DFT results

formula  symmetry  case  functional  remark  result
YMg₂Pt  Cmcm  -  r²SCAN  -  mean Bader basin volume (Y) 18.7 Å³; mean Bader basin volume (Mg) 11.1 Å³; mean Bader basin volume (Pt) 45.7 Å³
ZrAgSn₂  P4/nmm  -  r²SCAN  -  interband ε2 (0.5 eV) 39; interband ε2 (0.75 eV) 30; interband ε2 (1 eV) 35; interband ε2 (1.25 eV) 32; interband ε2 (1.5 eV) 29; interband ε2 (2 eV) 26
BaMgAu4Sn2  R-3m  -  r²SCAN  -  colour CIELAB (L*) 82; colour CIELAB (a*) 4; colour CIELAB (b*) 0.00; colour CIELAB (C*) 4
AgRh(SO₄)₂ (101) surface  C2/m  O termination above 3 O, from the bulk band edges  HSE  -  surface ionization energy 8.2 eV
C₁₇H₁₄AgClN₂O₅  P2₁/m  -  r²SCAN+rVV10  -  nearest neighbours (C–H) 1.08 Å; nearest neighbours (C–C) 1.22 Å; nearest neighbours (C–O) 1.22 Å; nearest neighbours (C–N) 1.34 Å; nearest neighbours (O–Cl) 1.45 Å; nearest neighbours (Ag–N) 2.15 Å
CrSbPoO₆  P3̄1c  -  r²SCAN+U  -  quadrupole coupling size (O) 5.80 MHz; highest NQR line (O) 1.61 MHz
Mn₂AuCuN  P4/mmm  -  HSE  -  density of states within about 0.4 eV of the Fermi level 0.212 states/eV per atom; largest spin moment on one atom 3.912 μB
MgHf2Zr3N6  C2/m  -  r²SCAN  -  resistivity times mean free path along worst axis 16.4 ×10⁻¹⁶ Ω m²
Si0.3125Ge0.5625Sn0.125/Ge on Ge(110)  -  -  HSE06 with spin–orbit coupling  -  electron barrier from the first layer into the second 0.0493 eV; hole barrier from the first layer into the second -0.0521 eV; theoretical first layer's gap 0.719 eV; theoretical second layer's gap 0.716 eV
Ni₂Pd₃Au  P4/mmm  -  r²SCAN  -  log moment slope with log volume 0.41; hydrostatic bulk modulus 180 GPa
Si₀.₇₁Li₀.₂₉O₁.₅₆₅ glass  -  -  r²SCAN+rVV10  a learned potential made the glass  electronic dielectric constant 2.32; static dielectric constant 5.46
Nb₂Zn₃Ga  R3̄m  -  GGA-PBEsol  -  density of states within about 0.4 eV of the Fermi level 0.450 states/eV per atom
W₄Nb₃Mo  Cm  -0.75% biaxial strain in the (001) plane  PET-MAD-S 1.6 (machine-learned potential)  -  volume 17 Å³/atom
Ta₀.₅₈W₀.₀₆Si₀.₂₆N₀.₁ glass  -  -  r²SCAN  a learned potential made the glass  density 13.18 g/cm³; mean coordination 11.3; mean bond length 2.817 Å; formation energy -0.339 eV/atom
PaRhIn5  P4/mmm  -  r²SCAN  -  field gradient Vzz (Rh) -1.63 ×10²¹ V/m²; field gradient's asymmetry (Rh) 0.00
La₃Pd₃Al  Cmcm  -  r²SCAN  -  interband ε2 (3 eV) 9.1; interband ε2 (5 eV) 7.2